Simulation summary

Crystal & Symmetry & Functional & Theoretical E_g (direct) [eV] \\
\hline
ScSCl & R3m, no. 160 & M06-HF & 9.322 \\